Computed values

With MS0, we obtain for PbGa<sub>2</sub>Te<sub>4</sub> (Cccm) a conventional cell volume of 895.7 Å³ and a number of formula units Z of 4.